DFT results

We ran r²SCAN on alpha-Li3BN2 and found that its cell volume (Z = 2) is 111.6 Å³.
We ran r2SCAN+rVV10 on TlNbSe2 in P-6m2 and found that its volume of the unit cell (4 atoms) is 98.48 Å³.
When ZrInSn in Cmcm is calculated with PBEsol, the unit cell volume is 264.7 Å³ and the number of atoms in the cell is 12.
We ran r²SCAN on BaAu2O4 in Pnma and found that its volume of the conventional unit cell (28 atoms) is 500.9 Å³.
When CoNi7 in Fm-3m is calculated with r²SCAN, the conventional cell volume (Z = 4) is 338.6 Å³.
When Li2Zn2Ga3P5 in I-4m2 is calculated with r2SCAN+rVV10, the volume of the unit cell is 424.1 Å³ and the number of formula units Z is 2.
We ran MS-B86bl on MnRu5Si4 in P4/mmm (remark: not the ground state) and found that its cell volume V (Z = 1) is 125.9 Å³.
When GdGaAl3 in Fmm2 is calculated with HISS, the unit-cell volume is 389.2 Å³ and the number of atoms in the cell is 20.
We ran r2SCAN+rVV10 on Y4SiTe2S in P2/m and found that its conventional cell volume is 207.7 Å³ and its number of formula units Z is 1.
We ran SevenNet-0 (machine-learned potential) on ScInGaN3 in P3m1 and found that its conventional cell volume is 69.27 Å³ and its number of atoms in the cell is 6.
We ran r2SCAN+rVV10 on Ba2Ga7Sn in P-4m2 and found that its volume of the conventional unit cell is 231.6 Å³, its number of atoms in the cell is 10 and its volume per atom is 23.16 Å³.
We ran PBE+D3(BJ) on ZnSiN2 in R-3m and found that its conventional cell volume (hexagonal axes, Z = 3) is 102.6 Å³.